| Crystal | Symmetry | Functional | Result |
|---|---|---|---|
| monoclinic BaCaCu4O6 | P21/m, No. 11 | SevenNet-l3i5 (machine-learned potential) | unit cell volume 358.6 Å³; number of formula units Z 2 |
| tetragonal La3V2N6 | I4/mmm, No. 139 | PET-MAD-S 1.6 (machine-learned potential) | unit cell volume (22 atoms) 302.4 Å³ |
| tetragonal Ca2PtZn7 | P-4m2, No. 115 | r²SCAN | unit cell volume 183.0 Å³; number of formula units Z 1 |
| orthorhombic CuGaO3 | Pna21, No. 33 | r²SCAN | unit cell volume (40 atoms) 399.2 Å³; volume per atom 9.980 Å³ |
| monoclinic CeMgZr3N6 | P21/m, No. 11 | r²SCAN | unit cell volume (Z = 4) 552.6 Å³ |
| CrZrTaC3 | Imm2 | GGA-PBEsol | unit cell volume (Z = 2) 129.8 Å³ |
| trigonal TiNbAlC | P-3m1, No. 164 | PET-MAD-S 1.6 (machine-learned potential) | unit cell volume (Z = 2) 113.8 Å³; volume per atom 14.23 Å³ |
| monoclinic Tl3PbCu2F9 | C2, No. 5 | r2SCAN+U | unit cell volume (Z = 2) 493.5 Å³ |
| NaMgF3 | R3c | r2SCAN+U | unit cell volume (hexagonal axes) 341.1 Å³; number of formula units Z 6 |
| rhombohedral Hf2ONCl2 | R3m, No. 160 | r²SCAN | unit cell volume (hexagonal axes) 317.5 Å³; number of formula units Z 3; volume per atom 17.64 Å³ |
| orthorhombic TaFeB | Pnma, No. 62 | r²SCAN | unit cell volume (Z = 4) 133.7 Å³ |
| triclinic C13H10Cl2N2O | P-1, No. 2 | r2SCAN+rVV10 | unit cell volume 586.3 Å³; number of atoms in the cell 56 |
| monoclinic ordered Ta0.5Nb0.5N | Cm, No. 8 | r²SCAN | unit cell volume (16 atoms) 209.0 Å³; volume per atom 13.06 Å³ |
| tetragonal Sc5ZrPt4 | P4/mmm, No. 123 | r²SCAN | unit cell volume 189.0 Å³; number of atoms in the cell 10 |
| Rh2FeSi | P4/mmm | r²SCAN | unit cell volume (4 atoms) 51.84 Å³ |
| orthorhombic Sn5Ge | F222, No. 22 | PET-OMAD-S (machine-learned potential) | unit cell volume 609.4 Å³; number of atoms in the cell 24 |
| rhombohedral RbLi2AcI6 | R-3, No. 148 | r2SCAN+rVV10 | unit cell volume (hexagonal axes) 1346 Å³; number of atoms in the cell 30; volume per atom 44.87 Å³ |
| tetragonal Na4PtO4 | I4/m, No. 87 | GGA-PBEsol | unit cell volume (18 atoms) 237.6 Å³ |
| NiTi2 | Fm-3m | vdW-DF-C09 | unit cell volume (12 atoms) 191.7 Å³ |
| HfTiSi2 | Amm2 | GGA-PBEsol | unit cell volume 125.3 Å³; number of formula units Z 2 |
| orthorhombic TaCoNiCu | Pmmm, No. 47 | r²SCAN | unit cell volume 49.19 Å³; number of atoms in the cell 4 |
| LiCrSe2 | P-3m1 | HSE | unit cell volume (4 atoms) 73.42 Å³; volume per atom 18.36 Å³ |
| Hg2Se5 | C2 | r2SCAN+rVV10 | unit cell volume (Z = 6) 1108 Å³; volume per atom 26.39 Å³ |
| tetragonal ScRhIn5 | P4/mmm, No. 123 | HSE | unit cell volume 152.3 Å³; number of atoms in the cell 7 |